Computed values

1. AlPtCuRu in F-43m: DFT (PBEsol) cell volume 219.0 Å³, number of atoms in the cell 16, volume per atom 13.69 Å³